HSE06 run on ErPtSb (space group F-43m) finished: ratio of electrical conductivity to relaxation time at 600 K without doping = 0.0059 ×10¹⁸ per Ω m s, ratio of electrical conductivity to relaxation time at 900 K without doping = 0.13 ×10¹⁸ per Ω m s
SOGGA run on Ni2YZn3 (space group P6/mmm) finished: density of states within about 0.2 eV of the Fermi energy = 0.636 states/eV per atom
r²SCAN run on CoIrTi2 (space group P4/mmm) finished: volume = 14.1 Å³/atom
r2SCAN+U run on gadolinium molybdate (space group P-42_1m), (001) facet finished: adsorption energy of atomic hydrogen on a surface anion = 0.15 eV
r2SCAN+rVV10 run on CrO7RbV2 (space group P2/c), (100) facet finished: surface electron affinity Eea calculated with a semilocal XC functional = 2.25 eV, E_vac − E_VBM (semilocal DFT) = 3.56 eV
PBEsol run on GaRhZn2 (space group P6_3/mmc) finished: formation energy from the elements = -0.33 eV atom⁻¹
r²SCAN run on GaMg2Pd3 (space group P-3m1) finished: formation energy from the elements = -0.72 eV atom⁻¹
r2SCAN+rVV10 run on BiOBr monolayer in contact with WSi2(110) finished: unrelaxed work of adhesion = 0.511 J/m2, interfacial separation d_int = 2.969 Å, contact work function = 4.325 eV, vacuum level shift on adding the 2D layer = -0.024 eV